Simulation summary

Calculations on a pair made of a Hf monovacancy and H in an interstitial position in monoclinic HfO2 with HSE06 (remark: the host may rearrange around v_Hf–H_i(-5); v_Hf–H_i(-5) may not be converged) yield a metastable trap level Et − Ev (4-/5-) of 3.69 eV and a metastable trap depth Ec − Et (4-/5-) of 2.00 eV. With PBE0, we obtain for a pair made of substitutional C on the O site and substitutional Zn on the In site in bixbyite In2O3 a metastable trap level Et − Ev (4+/3+) of 0.86 eV. With r2SCAN, we obtain for a pair made of substitutional Al on the Ga site and interstitial Ga in monoclinic Ga2O3 a metastable trap level Et − Ev (3+/2+) of 2.79 eV and a metastable trap level Et − Ev (2+/+) of 2.63 eV. Calculations on a pair made of a C antisite on the Si site and F in an interstitial position in 4H-SiC with HSE06 (remark: the host may rearrange around C_Si–F_i(0); C_Si–F_i can rearrange into a lower defect) yield a metastable trap level Et − Ev (0/-) of 1.42 eV and a metastable trap depth Ec − Et (0/-) of 1.72 eV. With HSE06, we obtain for a pair made of substitutional N on the O site and substitutional P on the Si site in zircon (ZrSiO4) (remark: N_O–P_Si(+5) may not be converged; the host may rearrange around N_O–P_Si(+5)) a metastable trap level Et − Ev (5+/4+) of 0.65 eV and a metastable trap depth Ec − Et (5+/4+) of 5.80 eV. Calculations on a pair made of substitutional F on the O site and substitutional Ga on the Zr site in monoclinic ZrO2 with r2SCAN yield a metastable trap level Et − Ev (0/-) of 4.28 eV and a metastable trap level Et − Ev (-/2-) of 4.22 eV. With HSE06, we obtain for F on O's site next to Ge on Al's site in α-Al2O3 (R-3c) a metastable trap level Et − Ev (2+/+) of 4.86 eV, a metastable trap depth Ec − Et (2+/+) of 3.24 eV, a metastable trap level Et − Ev (+/0) of 4.34 eV, a metastable trap depth Ec − Et (+/0) of 3.76 eV, a metastable trap level Et − Ev (0/-) of 7.53 eV and a metastable trap depth Ec − Et (0/-) of 0.57 eV. With HSE06, we obtain for a pair made of substitutional Ga on the Cd site and substitutional In on the Cd site in zinc-blende CdTe a metastable trap level Et − Ev (2+/+) of 1.38 eV, a metastable trap depth Ec − Et (2+/+) of 0.13 eV, a metastable trap level Et − Ev (+/0) of 1.32 eV and a metastable trap depth Ec − Et (+/0) of 0.20 eV. Calculations on B on Si's site next to O on N's site in Si2N2O (Cmc21) with r2SCAN yield a metastable trap level Et − Ev (0/-) of 5.47 eV and a metastable trap level Et − Ev (-/2-) of 4.68 eV.